DFT results

We ran hybrid DFT (HSE06) on a complex of Be replacing Ga and O replacing N (Be_Ga–O_N) in alpha-gallium mononitride and found that its total magnetisation (charge state 0) is 0 μ_B.